Simulation summary

Within PET-OMat-S (machine-learned potential), In5P3As2 (R3m) is found to have a unit cell volume (hexagonal axes) of 831.2 Å³ and a number of formula units Z of 3. Within PBEsol, LiBiSSe (R3m) is found to have a unit-cell volume (hexagonal axes, Z = 3) of 265.1 Å³. Within r²SCAN+D3(BJ), Al₄TeSe₃At₄ (P1) is found to have a conventional cell volume of 421.1 Å³ and a number of atoms in the cell of 12. Within r2SCAN, delta-titanium mononitride is found to have a unit-cell volume (Z = 4) of 76.27 Å³. HfTiZrS₃Se₃ (R3) was studied in rev-vdW-DF2, where its cell volume (hexagonal axes, 27 atoms) equals 606.6 Å³. A15 V₃Al was studied in PBEsol, where its cell volume V (Z = 2) equals 107.3 Å³. Within r2SCAN, W₂MoMnB₄ (Pmm2) is found to have a unit-cell volume (8 atoms) of 79.44 Å³. Mg₂ZrTiO₆ (Fm3̄m) was studied in PBEsol, where its volume of the unit cell equals 487.3 Å³ and its number of atoms in the cell equals 40. Within LDA, AgSn (P3m1) is found to have a unit-cell volume (4 atoms) of 83.58 Å³ and a volume per atom of 20.89 Å³. Sc₅PtSb₃ (P6₃/mcm) was studied in PBE, where its unit cell volume equals 391.7 Å³ and its number of formula units Z equals 2. Within r²SCAN+U, HfVO3 (Pnma) is found to have a unit cell volume (Z = 4) of 232.2 Å³. Within r2SCAN, La₄Mg₃Co (P4/mmm) is found to have a unit cell volume (Z = 1) of 235.3 Å³ and a volume per atom of 29.41 Å³. Sr₂N₂Cl (C2/c) was studied in r2SCAN, where its volume of the unit cell equals 398.1 Å³ and its number of formula units Z equals 4. Within WC, CsRbNa₂S₂ (P4mm) is found to have a unit cell volume of 171.0 Å³ and a number of atoms in the cell of 6. Pb₆LaO₇Br (Cmcm) was studied in r²SCAN+rVV10, where its volume of the conventional unit cell (60 atoms) equals 1250 Å³. Within MACE-MPA-0 (machine-learned potential), Co₂IrAl₃ (P3̄m1) is found to have a cell volume of 74.55 Å³ and a number of formula units Z of 1.